crystal; space group; case; theory; remark; result
LaY3As4; Cmmm; -; r2SCAN+rVV10; metallic, and in good metals electrons carry most of the heat; "bulk over shear modulus 1.49; longitudinal sound speed 5.16 km/s; transverse sound speed 3.07 km/s; mean sound speed 3.40 km/s; Debye temperature 343 K; minimum lattice thermal conductivity 0.72 W/(m K)"
CuAuIn2S4; I-4; -; HLE17; -; hole mass (harmonic mean over directions) 0.418 m_e
B-Ta2O5; C2/c; Ir atom occupying a Ta lattice site; r2SCAN with HSE06 band edges; -; unpaired electrons (charge -2) 0.00
NaFe2Mo3O12; P-1; -; r2SCAN+U shifted to the HSE06 gap; -; "refractive index at long wavelengths 2.11; electronic permittivity 4.45; refractive index at 589 nm 2.05; birefringence at long wavelengths 0.102; birefringence at 589 nm 0.270; onset of direct absorption at 1 per μm 1.16 eV"
(21-30)-oriented Li2CoSi3 surface; P63/mmc; spin-restricted; r²SCAN; -; work function 4.17 eV
(110)-oriented MnTiF6 surface; Fm-3m; terminated by 2 F over MnTiF2, from the bulk band edges; r2SCAN+U; -; surface ionization energy 7.65 eV
Ba2Cu2O3; C2/m; -; r²SCAN; -; "highest mode slope 4.7 cm-1/GPa; highest mode Gruneisen parameter 0.30; least Gruneisen parameter of modes from 50 cm-1 -2.1; bulk modulus 49 GPa"
YScN2; P4/mmm; (100) surface, ending in half a plane of YN over ScN, from the bulk band edges; HSE; -; surface ionization energy 3.17 eV
Ta2MoCN2; Ama2; -; GGA-PBEsol; -; "lowest optical phonon at the zone centre (negative if imaginary) 134.5 cm⁻¹; electron-phonon coupling constant λ 0.168; electrons' mean free path at 300 K 15.85 nm"
ordered Si0.4375Ge0.5625; P3m1; -; GFN1-xTB (tight binding); without LO-TO splitting; highest zone-center phonon 437 cm⁻¹
scheelite-type LiScF4; -; -; r²SCAN; -; "shear modulus 34 GPa; Young's modulus 91 GPa"
VGaAl; Cmmm; -; r²SCAN; -; "states at the Fermi level per eV per atom of its element (V 3d) 0.66; states at the Fermi level per eV per atom of its element (Ga 4s) 0.031; states at the Fermi level per eV per atom of its element (Ga 4p) 0.11; states at the Fermi level per eV per atom of its element (Al 3p) 0.096"
FeB4; Pnnm; -; r²SCAN; -; "percent change of axes for 1 percent of volume (a) 0.44; percent change of axes for 1 percent of volume (b) 0.20; percent change of axes for 1 percent of volume (c) 0.36"
C8H10K4O13; C2; -; r2SCAN+rVV10; -; "elastic constant (C11) 61.3 GPa; elastic constant (C12) 18.4 GPa; elastic constant (C13) 17.7 GPa; elastic constant (C22) 48.6 GPa; elastic constant (C23) 22.2 GPa; elastic constant (C33) 39.5 GPa"
VAu3; Pm-3m; -; optB88-vdW; -; "density of states within about 0.2 eV of the Fermi level 0.902 states/eV per atom; mean Fermi velocity 3.022 10⁵ m/s; spin polarisation near the Fermi level 44.84 %; shear modulus (Hill average) 20.88 GPa; Young's modulus (Hill average) 59.59 GPa; elastic constant C11 149.1 GPa"
Ac6TeO12; R-3; -; r²SCAN; -; "energy above hull 0.0 meV/atom; cohesive energy 6.23 eV/atom; density 8.26 g/cm³; formation energy with spin-orbit coupling -3.193 eV/atom"